Simulation summary

| Crystal | Symmetry | Theory | Remark | Result |
|---|---|---|---|---|
| La2YScO6 | P3m1 | MACE-MPA-0 (machine-learned potential) | - | volume of the conventional unit cell 144.8 Å³; number of atoms in the cell 10 |
| KErH2 | P-3m1 | DFT (r2SCAN) | - | volume of the conventional unit cell (4 atoms) 79.99 Å³ |
| SrCdSi | P63/mmc | SCAN | - | unit-cell volume (6 atoms) 157.5 Å³ |
| TiHf2V | F-43m | DFT (r2SCAN) | doubtful | unit cell volume (Z = 4) 311.8 Å³ |
| Y3C2 | R-3m | PET-OMAD-S (machine-learned potential) | - | unit cell volume (hexagonal axes) 314.1 Å³; number of atoms in the cell 15 |
| Pt7Ge2Sb | I4/mmm | DFT (r2SCAN) | - | cell volume 332.0 Å³; number of formula units Z 2 |
| Ag2PtCl6 | P-31m | DFT (LDA) | - | cell volume 184.2 Å³; number of formula units Z 1; volume per atom 20.47 Å³ |
| Cd2Zn3HgS5Te | P1 | PET-OMat-S (machine-learned potential) | - | volume of the unit cell (12 atoms) 294.1 Å³ |
| B2 AlIr | Pm-3m | MACE-MPA-0 (machine-learned potential) | - | volume of the conventional unit cell (Z = 1) 27.26 Å³ |
| GaBP2 | R3m | DFT (r2SCAN) | - | cell volume (hexagonal axes) 189.8 Å³; number of atoms in the cell 12 |
| Ca4MgZn3 | R-3m | DFT (r2SCAN) | - | unit cell volume (hexagonal axes) 622.6 Å³; number of formula units Z 3; volume per atom 25.94 Å³ |
| TiAuZn2 | P4/mmm | DFT (r2SCAN) | - | volume of the unit cell 62.14 Å³; number of formula units Z 1; volume per atom 15.54 Å³ |